DFT results

When trigonal MgCdZn4Te6 [P3m1] is calculated with HSE06, the cell volume is 369.1 Å³, the number of atoms in the cell is 12 and the volume per atom is 30.76 Å³.
We ran PET-MAD-S 1.6 (machine-learned potential) on Zr3CN2 [P-3m1] and found that its cell volume (Z = 1) is 74.90 Å³.
We ran HSE06 on rhombohedral InGa2BAs4 [R3m] and found that its cell volume (hexagonal axes) is 525.6 Å³, its number of formula units Z is 3 and its volume per atom is 21.90 Å³.
We ran r2SCAN on Pb4MgS5 [R-3m] and found that its cell volume (hexagonal axes) is 744.6 Å³ and its number of atoms in the cell is 30.
We ran revPBE+D3 on rhodochrosite (MnCO3) (remark: D3 may have made this false) and found that its cell volume (hexagonal axes) is 311.4 Å³, its number of atoms in the cell is 30 and its volume per atom is 10.38 Å³.
When monoclinic MoO3 [C2/m] is calculated with r2SCAN+rVV10, the cell volume (16 atoms) is 214.1 Å³ and the volume per atom is 13.38 Å³.
When rhombohedral Cd2Hg2SeTe3 [R3m] is calculated with PET-OMAD-S (machine-learned potential), the cell volume (hexagonal axes) is 790.9 Å³ and the number of atoms in the cell is 24.
We ran r2SCAN+U on orthorhombic AgNiFeSnO5 [Cmc2_1] and found that its cell volume is 407.9 Å³ and its number of atoms in the cell is 36.
When hexagonal CaZn2 [P6_3/mmc] is calculated with PBE, the cell volume (12 atoms) is 243.4 Å³.
We ran PET-OMat-S (machine-learned potential) on monoclinic SnGeSi7C3 [Cm] and found that its cell volume is 382.7 Å³, its number of formula units Z is 2 and its volume per atom is 15.94 Å³.
We ran PET-OMat-S (machine-learned potential) on tetragonal TaAlN [P4/nmm] and found that its cell volume is 80.44 Å³ and its number of atoms in the cell is 6.
We ran r2SCAN+D3(BJ) on trigonal Al4TeSe2S [P3m1] and found that its cell volume (8 atoms) is 204.5 Å³.
When orthorhombic CsAgNiF6 [F222] is calculated with r2SCAN+U, the cell volume is 605.9 Å³ and the number of atoms in the cell is 36.
We ran MS1 on hexagonal MgCuAl [P-62m] and found that its cell volume is 145.5 Å³ and its number of formula units Z is 3.
We ran r2SCAN on rhombohedral In2Ga2STe3 [R3m] and found that its cell volume (hexagonal axes) is 627.5 Å³, its number of atoms in the cell is 24 and its volume per atom is 26.15 Å³.
When trigonal GeSi4C5 [P3m1] is calculated with GFN1-xTB (tight binding), the cell volume is 114.9 Å³ and the number of formula units Z is 1.
We ran PBEsol on InAlPSb [Pmc21] and found that its cell volume (8 atoms) is 215.3 Å³ and its volume per atom is 26.91 Å³.
We ran PBEsol on rhombohedral SnBeSe2 [R-3m] and found that its cell volume (hexagonal axes, Z = 3) is 238.6 Å³.
We ran PET-OMat-S (machine-learned potential) on monoclinic V2FeS4 [C2/m] and found that its cell volume is 201.6 Å³ and its number of atoms in the cell is 14.
When YSbTe4 [P4mm] is calculated with optB86b-vdW, the cell volume (Z = 2) is 376.7 Å³.
We ran r2SCAN on orthorhombic BaSrInSn [Amm2] and found that its cell volume is 307.1 Å³ and its number of atoms in the cell is 8.
When orthorhombic NbW5 [Cmmm] is calculated with PET-MAD-S 1.6 (machine-learned potential), the cell volume is 195.3 Å³, the number of formula units Z is 2 and the volume per atom is 16.27 Å³.
We ran PBEsol on PtAuSn8 [C222] and found that its cell volume (20 atoms) is 483.9 Å³ and its volume per atom is 24.19 Å³.
We ran r2SCAN on triclinic Na2OsF7 [P1] and found that its cell volume (Z = 8) is 1249 Å³.
When tetragonal Al3B2P5 [I-4m2] is calculated with r2SCAN, the cell volume is 333.5 Å³, the number of formula units Z is 2 and the volume per atom is 16.68 Å³.
We ran r2SCAN on hexagonal UPtGa [P-62m] and found that its cell volume is 179.3 Å³ and its number of formula units Z is 3.
We ran r2SCAN+rVV10 on ThPS [P4/nmm] and found that its cell volume is 128.3 Å³ and its number of formula units Z is 2.
We ran HSE06 on orthorhombic Ce4CuPt3In2 [Amm2] and found that its cell volume is 445.6 Å³ and its number of atoms in the cell is 20.
We ran revPBE on monoclinic HfO2 [P21/c] and found that its cell volume (Z = 4) is 142.3 Å³ and its volume per atom is 11.86 Å³.
We ran LDA on monoclinic CeFeC2 [Cc] and found that its cell volume is 192.0 Å³ and its number of formula units Z is 4.
When tetragonal W5Si3 [I4/mcm] is calculated with PBEsol, the cell volume is 453.9 Å³, the number of formula units Z is 4 and the volume per atom is 14.18 Å³.
When tetragonal AgLiHgSiTe4 [I-4] is calculated with r2SCAN, the cell volume (16 atoms) is 496.6 Å³.